| compound | space group | theory | result |
|---|---|---|---|
| CaZnOS | P63mc | r2SCAN+rVV10 | conventional cell volume (8 atoms) 136.4 Å³ |
| Li$_{2}$YScI$_{8}$ | C2/m, #12 | r2SCAN+D3(BJ) | volume of the conventional unit cell (Z = 2) 860.4 Å³; volume per atom 35.85 Å³ |
| MgMoF6 | C2/m | r2SCAN+D3(BJ) | cell volume V 201.5 Å³; number of atoms in the cell 16 |
| cobalt monosulfide | R$\bar{3}$m, #166 | DFT-r2SCAN | unit cell volume (hexagonal axes) 257.2 Å³; number of atoms in the cell 18; volume per atom 14.29 Å³ |
| Ba2SbNbTe6 | P-3m1 | DFT-r2SCAN | unit cell volume 370.1 Å³; number of formula units Z 1 |
| tetragonal perovskite strontium tin oxide | - | SevenNet-0 (machine-learned potential) | conventional cell volume (20 atoms) 275.2 Å³; volume per atom 13.76 Å³ |
| AuAl | P4/nmm, #129 | DFT-r2SCAN | unit cell volume (Z = 2) 66.92 Å³ |
| Fe3Pt4Ni4 | Immm | DFT-r2SCAN | cell volume 283.3 Å³; number of formula units Z 2; volume per atom 12.88 Å³ |